Simulation summary

Task: estimate the r²SCAN result for Zn2BeO3 (Imm2) (at a temperature of 300 K).
Answer: lattice thermal conductivity along the a axis within a single 100 nm grain 17 W m⁻¹ K⁻¹, intragranular κ_lat along the b axis (grain size 100 nm) 11 W m⁻¹ K⁻¹ and lattice contribution to the thermal conductivity along c within one grain of size 100 nm 10 W m⁻¹ K⁻¹